Calculated properties

Cd3SeTe2 (space group P-3m1, #164) by PBEsol -> volume of the conventional unit cell 153.0 Å³, number of formula units Z 1
Sr3Ce2PuN6 (strontium cerium plutonium nitride) (space group C2/m, #12) by r2SCAN -> unit cell volume 406.6 Å³, number of atoms in the cell 24
Cs2NaInBr6 (space group Fm-3m) by PBEsol -> conventional cell volume (Z = 4) 1360 Å³
AuIn2 (space group Fm-3m) by PBE+D3(BJ) -> conventional cell volume (12 atoms) 286.0 Å³